BaZnPF (P4/nmm) by HSE06 hybrid DFT => computed minimum direct band gap 1.22 eV